Simulation summary

[MACE-MPA-0 (machine-learned potential)] Eu6AgIn [P-6m2]: unit cell volume (Z = 1) = 274.7 Å³
[MACE-MPA-0 (machine-learned potential)] Fe3CoPdNi [Amm2]: unit cell volume = 148.0 Å³, number of formula units Z = 2
[r2SCAN+U] BaNi(PO4)2 [P-3]: unit cell volume = 147.4 Å³, number of formula units Z = 1, volume per atom = 12.28 Å³
[r2SCAN+rVV10] TlGdZnSe3 [Cmcm]: unit cell volume (Z = 4) = 645.1 Å³, volume per atom = 26.88 Å³
[DFT-PBE] InAuH₂O₄ [Pm]: unit cell volume (Z = 1) = 83.93 Å³
[DFT-PBEsol] Al₂NP [R3m]: unit cell volume (hexagonal axes, 12 atoms) = 179.3 Å³
[PET-OMat-S (machine-learned potential)] TaVP₂O₁₀ [Cm]: unit cell volume (Z = 2) = 364.3 Å³
[DFT (LDA)] Zr₆C [P-31m]: unit cell volume = 139.7 Å³, number of atoms in the cell = 7, volume per atom = 19.95 Å³
[DFT (r2SCAN)] CsYS2 [P63/mmc]: unit cell volume = 232.8 Å³, number of formula units Z = 2, volume per atom = 29.11 Å³
[PET-OMat-S (machine-learned potential)] InAl₂NSb₂ [Cm]: unit cell volume = 284.1 Å³, number of formula units Z = 2
[r2SCAN+rVV10] Hg₃In₂Se₆ [R3]: unit cell volume (hexagonal axes, 33 atoms) = 951.7 Å³
[r2SCAN+rVV10] Cs₂PbCd₂Te₄ [C2/m]: unit cell volume (Z = 2) = 688.3 Å³, volume per atom = 38.24 Å³
[DFT-PBEsol] Hf4AuGeN2 [P-6m2]: unit cell volume = 121.7 Å³, number of atoms in the cell = 8, volume per atom = 15.21 Å³
[r2SCAN+rVV10] Cu₃CrI₄Br₂ [P1]: unit cell volume (Z = 1) = 273.9 Å³
[DFT (r2SCAN)] monoclinic Nb₆C₅: unit cell volume (22 atoms) = 268.8 Å³, volume per atom = 12.22 Å³
[r2SCANh] Ba₇SrTa₁₆O₄₈ [P-31m]: unit cell volume = 1112 Å³, number of formula units Z = 1
[r2SCAN+rVV10] Pb₃ZrO₅ [P2₁/c]: unit cell volume = 616.0 Å³, number of atoms in the cell = 36
[DFT (r2SCAN)] Sc₃Al₂InN₆ [Cm]: unit cell volume = 256.2 Å³, number of formula units Z = 2
[r2SCAN+rVV10] RbSn₃₀MoSe₃₂ [P1]: unit cell volume (64 atoms) = 1742 Å³
[DFT-PBEsol] In₃NAs₂ [I-4m2]: unit cell volume = 279.3 Å³, number of formula units Z = 2
[DFT (r2SCAN)] La₂AuGa₃Al₄ [P-4m2]: unit cell volume (10 atoms) = 204.4 Å³, volume per atom = 20.44 Å³
[DFT-PBEsol] CaPbMo₂O₈ [I-4]: unit cell volume = 330.6 Å³, number of formula units Z = 2
[PET-MAD-S 1.6+D3(BJ) (machine-learned potential)] Sr₂RuH₆ [Fm-3m]: unit cell volume (36 atoms) = 427.7 Å³
[DFT (r2SCAN)] Ca₂Nb₂O₇ [Cc]: unit cell volume = 572.0 Å³, number of atoms in the cell = 44